* ScSbSeTe2 [P1]: rVV10 calculated largest E<sub>g</sub> near the Fermi energy 0.423 eV, calculated HOMO-LUMO energy gap ΔE<sub>HL</sub> 0.423 eV